Simulation summary

r2SCAN run on Zn₂SnS₄ [I4̄2m] finished: formation energy = -0.7 eV atom⁻¹
r2SCAN run on YNi4P3 [P4/mmm] finished: real permittivity ε′ at 633 nm = 1.8, ε″(633 nm) = 15
r2SCAN run on ordered Hg₀.₅Zn₀.₅O [Pna2₁] finished: electron density-of-states effective mass = 0.34 m_0, N_C (300 K) = 5e+18 cm⁻³, energy separation to the next conduction band = 2.34 eV, effective hole mass = 4.1 m_0, valence-band density-of-states effective mass = 12 m_0, N_v at 300 K = 9.9e+20 cm⁻³
HSE06 run on FrLiMgTe₂ [I4̄m2] finished: formation energy = -1.2 eV atom⁻¹